Sc2GeSi (P2_1/m, #11) | r²SCAN | imaginary part of the interband dielectric function at 3 eV: 14 | imaginary part of the interband dielectric function at 5 eV: 12
Ag3Yb5 (I4/mcm, #140) | r²SCAN | imaginary part of the interband dielectric function at 0.5 eV: 93 | imaginary part of the interband dielectric function at 0.75 eV: 59 | imaginary part of the interband dielectric function at 1 eV: 42 | imaginary part of the interband dielectric function at 1.25 eV: 29 | imaginary part of the interband dielectric function at 1.5 eV: 23 | imaginary part of the interband dielectric function at 2 eV: 13
Y4AsP2S (P2/m, #10) | r²SCAN | imaginary part of the interband dielectric function at 0.5 eV: 3.1 | imaginary part of the interband dielectric function at 0.75 eV: 0.79 | imaginary part of the interband dielectric function at 1 eV: 0.40 | imaginary part of the interband dielectric function at 1.25 eV: 0.28 | imaginary part of the interband dielectric function at 1.5 eV: 0.88 | imaginary part of the interband dielectric function at 2 eV: 4.7
Rh7Tb4Sb6 (Im-3m, #229) | r²SCAN | imaginary part of the interband dielectric function at 3 eV: 12 | imaginary part of the interband dielectric function at 5 eV: 9.4
Zn2NiAc (Cmcm, #63) | r²SCAN | imaginary part of the interband dielectric function at 0.5 eV: 63 | imaginary part of the interband dielectric function at 0.75 eV: 51 | imaginary part of the interband dielectric function at 1 eV: 40 | imaginary part of the interband dielectric function at 1.25 eV: 32 | imaginary part of the interband dielectric function at 1.5 eV: 23 | imaginary part of the interband dielectric function at 2 eV: 20
RhKP (P4/nmm, #129) | r²SCAN+rVV10 | imaginary part of the interband dielectric function at 3 eV: 6.6 | imaginary part of the interband dielectric function at 5 eV: 2.7
GaZn4Ag (C2/m, #12) | r²SCAN | imaginary part of the interband dielectric function at 0.5 eV: 60 | imaginary part of the interband dielectric function at 0.75 eV: 56 | imaginary part of the interband dielectric function at 1 eV: 44 | imaginary part of the interband dielectric function at 1.25 eV: 40 | imaginary part of the interband dielectric function at 1.5 eV: 42 | imaginary part of the interband dielectric function at 2 eV: 26
Al2Ga (Fddd, #70) | r²SCAN | imaginary part of the interband dielectric function at 0.5 eV: 170 | imaginary part of the interband dielectric function at 0.75 eV: 110 | imaginary part of the interband dielectric function at 1 eV: 65 | imaginary part of the interband dielectric function at 1.25 eV: 69 | imaginary part of the interband dielectric function at 1.5 eV: 49 | imaginary part of the interband dielectric function at 2 eV: 22
Ba2Pd6SiB (R-3m) | r²SCAN | imaginary part of the interband dielectric function at 0.5 eV: 79 | imaginary part of the interband dielectric function at 0.75 eV: 39 | imaginary part of the interband dielectric function at 1 eV: 23 | imaginary part of the interband dielectric function at 1.25 eV: 12 | imaginary part of the interband dielectric function at 1.5 eV: 11 | imaginary part of the interband dielectric function at 2 eV: 18
Pd2Mg2Si3 (C2/m, #12) | r²SCAN | imaginary part of the interband dielectric function at 0.5 eV: 24 | imaginary part of the interband dielectric function at 0.75 eV: 32 | imaginary part of the interband dielectric function at 1 eV: 34 | imaginary part of the interband dielectric function at 1.25 eV: 23 | imaginary part of the interband dielectric function at 1.5 eV: 20 | imaginary part of the interband dielectric function at 2 eV: 18
SrPd5P2 (Immm) | r²SCAN | imaginary part of the interband dielectric function at 0.5 eV: 64 | imaginary part of the interband dielectric function at 0.75 eV: 37 | imaginary part of the interband dielectric function at 1 eV: 21 | imaginary part of the interband dielectric function at 1.25 eV: 15 | imaginary part of the interband dielectric function at 1.5 eV: 13 | imaginary part of the interband dielectric function at 2 eV: 13
AuPt4Se8 (F-43m, #216) | r²SCAN | imaginary part of the interband dielectric function at 0.5 eV: 5.2 | imaginary part of the interband dielectric function at 0.75 eV: 6.0 | imaginary part of the interband dielectric function at 1 eV: 4.8 | imaginary part of the interband dielectric function at 1.25 eV: 9.7 | imaginary part of the interband dielectric function at 1.5 eV: 14 | imaginary part of the interband dielectric function at 2 eV: 12
Mo3RbS3 (P6_3/m, #176) | r²SCAN | imaginary part of the interband dielectric function at 0.5 eV: 0.00 | imaginary part of the interband dielectric function at 0.75 eV: 0.00 | imaginary part of the interband dielectric function at 1 eV: 0.00 | imaginary part of the interband dielectric function at 1.25 eV: 0.02 | imaginary part of the interband dielectric function at 1.5 eV: 0.82 | imaginary part of the interband dielectric function at 2 eV: 3.0
Ta2Ti4Ge5 (Ibam, #72) | r²SCAN | imaginary part of the interband dielectric function at 0.5 eV: 64 | imaginary part of the interband dielectric function at 0.75 eV: 47 | imaginary part of the interband dielectric function at 1 eV: 35 | imaginary part of the interband dielectric function at 1.25 eV: 28 | imaginary part of the interband dielectric function at 1.5 eV: 24 | imaginary part of the interband dielectric function at 2 eV: 23
GaMgBa (Pnma, #62) | r²SCAN | imaginary part of the interband dielectric function at 0.5 eV: 42 | imaginary part of the interband dielectric function at 0.75 eV: 29 | imaginary part of the interband dielectric function at 1 eV: 19 | imaginary part of the interband dielectric function at 1.25 eV: 17 | imaginary part of the interband dielectric function at 1.5 eV: 21 | imaginary part of the interband dielectric function at 2 eV: 18
ZrAs2 (P4/nmm) | r²SCAN | imaginary part of the interband dielectric function at 3 eV: 18 | imaginary part of the interband dielectric function at 5 eV: 14
Ni2RuInB (P4/mmm) | r²SCAN | imaginary part of the interband dielectric function at 0.5 eV: 44 | imaginary part of the interband dielectric function at 0.75 eV: 32 | imaginary part of the interband dielectric function at 1 eV: 27 | imaginary part of the interband dielectric function at 1.25 eV: 32 | imaginary part of the interband dielectric function at 1.5 eV: 30 | imaginary part of the interband dielectric function at 2 eV: 19
HfIr2Si (Cmcm, #63) | r²SCAN | imaginary part of the interband dielectric function at 3 eV: 17 | imaginary part of the interband dielectric function at 5 eV: 11
GaZn11Y (C2/m, #12) | r²SCAN | imaginary part of the interband dielectric function at 3 eV: 18 | imaginary part of the interband dielectric function at 5 eV: 4.4
Bi2Pd8S (Immm, #71) | r²SCAN | imaginary part of the interband dielectric function at 0.5 eV: 57 | imaginary part of the interband dielectric function at 0.75 eV: 38 | imaginary part of the interband dielectric function at 1 eV: 38 | imaginary part of the interband dielectric function at 1.25 eV: 33 | imaginary part of the interband dielectric function at 1.5 eV: 33 | imaginary part of the interband dielectric function at 2 eV: 20
TiAs2Te6 (C2/m, #12) | r²SCAN+rVV10 | imaginary part of the interband dielectric function at 0.5 eV: 52 | imaginary part of the interband dielectric function at 0.75 eV: 30 | imaginary part of the interband dielectric function at 1 eV: 26 | imaginary part of the interband dielectric function at 1.25 eV: 30 | imaginary part of the interband dielectric function at 1.5 eV: 21 | imaginary part of the interband dielectric function at 2 eV: 14
WNbB2 (Amm2, #38) | r²SCAN | imaginary part of the interband dielectric function at 3 eV: 15 | imaginary part of the interband dielectric function at 5 eV: 15
SrRhZnGa (R3m) | r²SCAN | imaginary part of the interband dielectric function at 3 eV: 5.9 | imaginary part of the interband dielectric function at 5 eV: 4.5
SrCo2Ga2B (P4/mmm) | r²SCAN | imaginary part of the interband dielectric function at 0.5 eV: 37 | imaginary part of the interband dielectric function at 0.75 eV: 29 | imaginary part of the interband dielectric function at 1 eV: 33 | imaginary part of the interband dielectric function at 1.25 eV: 15 | imaginary part of the interband dielectric function at 1.5 eV: 11 | imaginary part of the interband dielectric function at 2 eV: 9.9